{"formula": "FeClF", "sg": "P4₂/mmc", "xc": "r2SCAN+U", "shortest Fe–F bond length [angstrom]": 1.93, "shortest Fe–Cl bond length [angstrom]": 2.58}
{"formula": "ScZrCoAl₃", "sg": "P3̄m1", "xc": "DFT-r2SCAN", "shear elastic modulus [GPa]": 91, "Young's modulus (Y) [GPa]": 216}
{"formula": "KCaBe2(BO3)2F", "sg": "P-31c", "case": "(0001) surface, ending in Be over BO3, from the bulk band edges", "xc": "DFT-HSE06", "conduction band minimum below the vacuum level [eV]": 0.78}
{"formula": "GaAlS₃", "sg": "Pnma", "case": "(010)-oriented surface, d_slab = 3.6 Å", "xc": "DFT-HSE06", "theoretical minimum direct energy gap [eV]": 3.807}
{"formula": "BaGdCuTe₃", "sg": "Cmcm", "xc": "r2SCAN+rVV10", "bulk modulus B_0 [GPa]": 41}
{"formula": "Cs₂SnCl₂I₂", "sg": "I4/mmm", "xc": "DFT-PBEsol", "elastic constant C13 [GPa]": 5.07, "elastic constant C33 [GPa]": 26.10, "elastic constant C44 [GPa]": 2.52, "ν_VRH": 0.318, "longitudinal wave velocity of the polycrystalline aggregate [km/s]": 2.432, "v_t (polycrystal) [km/s]": 1.258}
{"formula": "MgTeO₄", "sg": "P2/c", "case": "Hᵢ defect", "xc": "DD-RSH-CAM", "remark": "further charges may be stable", "ε(-1/+1) − E_v [eV]": 4.68, "E_c − ε(-1/+1) [eV]": 0.65}
{"formula": "Sr₈As₅Te", "sg": "I4̄", "xc": "r2SCAN+rVV10", "number of 4s electrons per arsenic atom in filled states": 1.8, "centre of gravity of the occupied As 4s states with respect to the Fermi energy [eV]": -8.98, "number of 4p electrons per arsenic atom in filled states": 4.9, "centre of gravity of the occupied As 4p states with respect to the Fermi energy [eV]": -0.84, "number of 5s electrons per tellurium atom in filled states": 1.8, "centre of gravity of the occupied Te 5s states with respect to the Fermi energy [eV]": -10.69}
{"formula": "Rb₃NaAu₂P₂", "sg": "Pm", "xc": "r2SCAN+rVV10", "E_f [eV atom⁻¹]": -0.52}
{"formula": "HfZrZn", "sg": "I4mm", "xc": "DFT-r2SCAN", "shortest Hf–Zn bond length [angstrom]": 2.88, "shortest Zr–Zn bond length [angstrom]": 2.93}
{"formula": "AlPO4", "sg": "I-4", "xc": "DFT-r2SCAN", "hole effective mass in the ab plane [m₀]": 6.3, "hole effective mass along the c axis [m₀]": 5.3}
{"formula": "YMo6Se8", "sg": "R-3", "case": "neutral Mo-on-Se antisite (next to 4 Mo), 30-atom cell, from the pure elements", "xc": "r2SCAN+rVV10", "energy of formation [eV]": 4.61}